Simulation summary

We ran DFT (PBEsol) on AlZn3Zr2 (space group R-3m) and found that its E_f is -0.40 eV/atom. We ran DFT (r2SCAN) on Sc8CoCu2 (space group C2/m) and found that its E_f is -0.16 eV/atom.